Simulation summary

Within DFT-r2SCAN, MnWVTi in F-43m is found to have a Curie temp. of 473 K, a magnetic transition temperature (MFA) of 581 K and a Curie–Weiss temperature of 538 K.
Within r2SCAN+U, MoUNa2O6 in P2_1/c is found to have a Curie temp. of 55 K, a magnetic transition temperature (MFA) of 72 K, a Curie–Weiss temperature of 72 K, a magnon bandwidth of 32 meV, a D_sw of 129 meV Å² and a micromagnetic exchange constant of 0.82 pJ/m.
Within DFT-r2SCAN, Pt2NiMo in I4/mmm is found to have a Curie temp. of 59 K, a magnetic transition temperature (MFA) of 70 K, a Curie–Weiss temperature of 70 K and a magnon bandwidth of 168 meV.
Within DFT-r2SCAN, Ru2Ag3LiO6 in C2/m is found to have a Curie temp. of 181 K and a magnon bandwidth of 184 meV.
Within r2SCAN+U, CrZnO3 in C2/c is found to have a Curie temp. of 94 K, a magnetic transition temperature (MFA) of 154 K, a Curie–Weiss temperature of 152 K, a magnon bandwidth of 81 meV, a D_sw of 66 meV Å² and a micromagnetic exchange constant of 1.0 pJ/m.
BiSn2La4 in I-42d was studied in DFT-r2SCAN, where its Curie temp. equals 57 K, its magnetic transition temperature (MFA) equals 64 K, its Curie–Weiss temperature equals 64 K and its magnon bandwidth equals 223 meV.
GdFe(CN)6·4H2O in Cmcm was studied in r2SCAN+rVV10, where its Curie temp. equals 6.7 K, its magnetic transition temperature (MFA) equals 11 K, its Curie–Weiss temperature equals -3.5 K, its magnon bandwidth equals 6.7 meV, its D_sw equals 6.8 meV Å² and its micromagnetic exchange constant equals 0.05 pJ/m.
Pt2MoV in P4/mmm was studied in DFT-r2SCAN, where its Curie temp. equals 489 K, its magnetic transition temperature (MFA) equals 603 K, its Curie–Weiss temperature equals 603 K and its magnon bandwidth equals 431 meV.
VCaRbBr6 in P312 was studied in r2SCAN+U+rVV10, where its Curie temp. equals 0.40 K, its magnetic transition temperature (MFA) equals 0.58 K, its Curie–Weiss temperature equals 0.58 K, its magnon bandwidth equals 0.23 meV, its D_sw equals 1.0 meV Å² and its micromagnetic exchange constant equals 0.00 pJ/m.
GdRbF4 in P4/mmm was studied in DFT-r2SCAN, where its Curie temp. equals 0.13 K, its magnetic transition temperature (MFA) equals 0.34 K, its Curie–Weiss temperature equals 0.34 K and its magnon bandwidth equals 0.058 meV.
Within r2SCAN+U, Eu2CN2Cl2 in C2/m is found to have a Curie temp. of 7.6 K, a magnetic transition temperature (MFA) of 10 K, a Curie–Weiss temperature of 10 K, a magnon bandwidth of 1.2 meV, a D_sw of 2.3 meV Å² and a micromagnetic exchange constant of 0.09 pJ/m.
Within r2SCAN+rVV10, C4H8Cl2CoO2 in C2/c is found to have a Curie temp. of 1.5 K, a magnetic transition temperature (MFA) of 3.2 K, a Curie–Weiss temperature of 3.2 K, a magnon bandwidth of 0.98 meV, a D_sw of 1.4 meV Å² and a micromagnetic exchange constant of 0.01 pJ/m.